DFT results

Compound; Space group; Method; Result
monoclinic Cu2GeS6Sb2; C2; optB86b-vdW; "unit cell volume (Z = 12) 3103 Å³; volume per atom 23.51 Å³"
cubic Co2Si; Fm-3m; DFT (PBE); "unit cell volume (Z = 4) 146.5 Å³; volume per atom 12.21 Å³"